Calculated properties

r2SCAN+rVV10 run on monoclinic CsHg₅Cl₁₁ [C2/m, No. 12] finished: vibrational free energy (50 K) = 21 meV/atom, vibrational free energy (100 K) = 13 meV/atom, vibrational free energy (200 K) = -18 meV/atom, vibrational free energy (298 K) = -60 meV/atom, vibrational free energy (600 K) = -233 meV/atom, vibrational free energy (1000 K) = -521 meV/atom
r2SCAN+rVV10 run on Tl2Se3 [C2/c], (001) surface, ending in half a plane of Se over Se and Tl finished: outer atoms move out from slab middle (Se) = -0.17 Å
r2SCAN+rVV10 run on monoclinic Cs₂TlSbBr₆ [P2₁/c, No. 14] finished: energy above hull = 25 meV/atom, cohesive energy = 2.88 eV/atom, density = 4.56 g/cm³, formation energy with spin-orbit coupling = -1.295 eV/atom
r²SCAN run on CaFeAsF [P4/nmm] finished: electron density of states mass = 6.6 m_e, effective density of conduction states at 300 K = 4.2e+20 per cm³, distance to the next conduction band of its spin = 0.00 eV, hole mass = 0.72 m_e, hole density of states mass = 1.7 m_e, effective density of valence states at 300 K = 5.7e+19 per cm³